First-principles data

- PaSeBr [Pmmn]: r²SCAN+rVV10 unit cell volume (6 atoms) 179.2 Å³